- In3SnBi in No. 11: r²SCAN+rVV10 volume per atom 27.6 Å³/atom
- C12H8AgN5Se3 in No. 5: r²SCAN+D3(BJ) volume per atom 12.8 Å³/atom